With DFT-r2SCAN, we obtain for tetragonal ZrTa₃Nb₄ (P4/mmm) a spectral extent of optical hyperbolicity of 0.00 eV and a mean interband ε″ (800–2500 nm) of 20.